Computed values

Mo$_2$W$_2$NbTa (Amm2); DFT (PBEsol); unit cell volume: 192.7 Å³; number of atoms in the cell: 12; volume per atom: 16.06 Å³
cesium magnesium iodide (P6$_3$/mmc); r²SCAN+rVV10; unit cell volume: 400.8 Å³; number of atoms in the cell: 10
InCd$_3$ (Pm$\bar{3}$m); r2SCAN meta-GGA; unit cell volume: 90.78 Å³; number of atoms in the cell: 4
Ga$_3$In$_2$P$_4$As (Cm); MACE-MPA-0 (machine-learned potential); unit cell volume: 472.8 Å³; number of formula units Z: 2; volume per atom: 23.64 Å³